According to r²SCAN, Cs4Pb9 (space group I4mm) has a density of 6.41 g/cm³, an energy above competing phases of 18 meV/atom and a cohesive energy of 2.47 eV/atom. According to GGA-PBEsol, Ba2Ni3 (space group P-3m1) has a density of 5.61 g/cm³ and a states at Fermi level of 0.89 per eV per atom. At the GGA-PBE level, CeRu5Al4 (space group C2/m) shows a density of 8.45 g/cm³, an energy above competing phases of 26 meV/atom, a cohesive energy of 5.74 eV/atom and a states at Fermi level of 0.57 per eV per atom. According to r²SCAN, OsSbAs (space group P2_1/c) has a density of 11.09 g/cm³, an energy above competing phases of 27 meV/atom and a cohesive energy of 4.66 eV/atom.